Q: What does r²SCAN give for rhombohedral SrGa2As2O7 [R32]?
A: The net magnetic moment μ is 0.0 μB per atom.

Task: estimate the r²SCAN result for orthorhombic Hf3As2 [Pnma].
Answer: net magnetic moment μ 0.0 μB per atom